Computed values

With r2SCAN, we obtain for monoclinic Pd3NiTi2HfAs4 (Pm) a bare plasma frequency ωpl of 0.87 eV, a Fermi velocity vF (rms) of 1.78 ×10⁵ m/s, a figure of merit ρ0λ of 131 ×10⁻¹⁶ Ω m², a lowest Drude plasma frequency of 0.65 eV, a largest principal plasma frequency of 0.97 eV and a ρ0λ along the best axis of 103 ×10⁻¹⁶ Ω m².
Calculations on orthorhombic AlAgZr2 (Pmmm) with r2SCAN yield a bare plasma frequency ωpl of 5.00 eV, a Fermi velocity vF (rms) of 4.89 ×10⁵ m/s, a figure of merit ρ0λ of 10.4 ×10⁻¹⁶ Ω m², a lowest Drude plasma frequency of 3.17 eV, a largest principal plasma frequency of 6.58 eV and a ρ0λ along the best axis of 6.17 ×10⁻¹⁶ Ω m².
With r2SCAN, we obtain for rhombohedral Pd6Sc2B (R-3m) a bare plasma frequency ωpl of 3.15 eV, a Fermi velocity vF (rms) of 4.12 ×10⁵ m/s, a figure of merit ρ0λ of 21.9 ×10⁻¹⁶ Ω m², a lowest Drude plasma frequency of 2.74 eV, a largest principal plasma frequency of 3.83 eV and a ρ0λ along the best axis of 15.0 ×10⁻¹⁶ Ω m².
With r2SCAN, we obtain for tetragonal Zn4AuCa5 (P4/mmm) a bare plasma frequency ωpl of 5.65 eV, a Fermi velocity vF (rms) of 6.82 ×10⁵ m/s, a figure of merit ρ0λ of 11.5 ×10⁻¹⁶ Ω m², a lowest Drude plasma frequency of 5.38 eV, a largest principal plasma frequency of 5.78 eV and a ρ0λ along the best axis of 10.8 ×10⁻¹⁶ Ω m².
Calculations on rhombohedral Ni8ScCa3 (R3m) with r2SCAN yield a bare plasma frequency ωpl of 3.11 eV, a Fermi velocity vF (rms) of 2.40 ×10⁵ m/s, a figure of merit ρ0λ of 13.5 ×10⁻¹⁶ Ω m², a lowest Drude plasma frequency of 3.10 eV, a largest principal plasma frequency of 3.12 eV and a ρ0λ along the best axis of 13.2 ×10⁻¹⁶ Ω m².
With r2SCAN, we obtain for hexagonal FeZrP (P-62m) a bare plasma frequency ωpl of 1.94 eV, a Fermi velocity vF (rms) of 2.54 ×10⁵ m/s, a figure of merit ρ0λ of 36.2 ×10⁻¹⁶ Ω m², a lowest Drude plasma frequency of 1.29 eV, a largest principal plasma frequency of 2.83 eV and a ρ0λ along the best axis of 18.6 ×10⁻¹⁶ Ω m².
Calculations on orthorhombic Zn3AuAg (Pnma) with r2SCAN yield a bare plasma frequency ωpl of 6.60 eV, a Fermi velocity vF (rms) of 10.4 ×10⁵ m/s, a figure of merit ρ0λ of 12.4 ×10⁻¹⁶ Ω m², a lowest Drude plasma frequency of 6.13 eV, a largest principal plasma frequency of 6.85 eV and a ρ0λ along the best axis of 12.1 ×10⁻¹⁶ Ω m².
With r2SCAN, we obtain for tetragonal GaIrZr4 (I422) a bare plasma frequency ωpl of 2.98 eV, a Fermi velocity vF (rms) of 3.15 ×10⁵ m/s, a figure of merit ρ0λ of 18.8 ×10⁻¹⁶ Ω m², a lowest Drude plasma frequency of 1.78 eV, a largest principal plasma frequency of 4.50 eV and a ρ0λ along the best axis of 8.71 ×10⁻¹⁶ Ω m².
With r2SCAN, we obtain for hexagonal Pd3Mg (P63/mmc) a bare plasma frequency ωpl of 4.61 eV, a Fermi velocity vF (rms) of 3.16 ×10⁵ m/s, a figure of merit ρ0λ of 9.31 ×10⁻¹⁶ Ω m², a lowest Drude plasma frequency of 3.85 eV, a largest principal plasma frequency of 4.94 eV and a ρ0λ along the best axis of 8.84 ×10⁻¹⁶ Ω m².
Calculations on V10Ge7 (P-31m) with r2SCAN yield a bare plasma frequency ωpl of 1.90 eV, a Fermi velocity vF (rms) of 1.79 ×10⁵ m/s, a figure of merit ρ0λ of 26.2 ×10⁻¹⁶ Ω m², a lowest Drude plasma frequency of 1.89 eV, a largest principal plasma frequency of 1.90 eV and a ρ0λ along the best axis of 26.0 ×10⁻¹⁶ Ω m².
Calculations on monoclinic Ba2AmB2O6 (C2/m) with r2SCAN yield a bare plasma frequency ωpl of 0.50 eV, a Fermi velocity vF (rms) of 1.31 ×10⁵ m/s, a figure of merit ρ0λ of 363 ×10⁻¹⁶ Ω m², a lowest Drude plasma frequency of 0.40 eV, a largest principal plasma frequency of 0.61 eV and a ρ0λ along the best axis of 190 ×10⁻¹⁶ Ω m².
With r2SCAN, we obtain for orthorhombic AgSr2Ge2Si (Fmmm) a bare plasma frequency ωpl of 1.60 eV, a Fermi velocity vF (rms) of 4.26 ×10⁵ m/s, a figure of merit ρ0λ of 83.2 ×10⁻¹⁶ Ω m², a lowest Drude plasma frequency of 1.23 eV, a largest principal plasma frequency of 1.86 eV and a ρ0λ along the best axis of 63.5 ×10⁻¹⁶ Ω m².
With r2SCAN, we obtain for orthorhombic PtMgGe (Pnma) a bare plasma frequency ωpl of 5.04 eV, a Fermi velocity vF (rms) of 7.65 ×10⁵ m/s, a figure of merit ρ0λ of 15.6 ×10⁻¹⁶ Ω m², a lowest Drude plasma frequency of 4.43 eV, a largest principal plasma frequency of 5.39 eV and a ρ0λ along the best axis of 13.8 ×10⁻¹⁶ Ω m².
With r2SCAN, we obtain for tetragonal Pd3AgS4 (P42/m) a bare plasma frequency ωpl of 1.57 eV, a Fermi velocity vF (rms) of 2.41 ×10⁵ m/s, a figure of merit ρ0λ of 55.5 ×10⁻¹⁶ Ω m², a lowest Drude plasma frequency of 1.44 eV, a largest principal plasma frequency of 1.63 eV and a ρ0λ along the best axis of 53.7 ×10⁻¹⁶ Ω m².
With r²SCAN+rVV10, we obtain for BaAgTeSe3 (P21/m) a bare plasma frequency ωpl of 2.39 eV, a Fermi velocity vF (rms) of 5.44 ×10⁵ m/s, a figure of merit ρ0λ of 52.9 ×10⁻¹⁶ Ω m², a lowest Drude plasma frequency of 0.56 eV, a largest principal plasma frequency of 4.02 eV and a ρ0λ along the best axis of 20.0 ×10⁻¹⁶ Ω m².
Calculations on ZrBr (R-3m) with r²SCAN+rVV10 yield a bare plasma frequency ωpl of 0.52 eV, a Fermi velocity vF (rms) of 1.34 ×10⁵ m/s, a figure of merit ρ0λ of 310 ×10⁻¹⁶ Ω m², a lowest Drude plasma frequency of 0.08 eV, a largest principal plasma frequency of 0.63 eV and a ρ0λ along the best axis of 212 ×10⁻¹⁶ Ω m².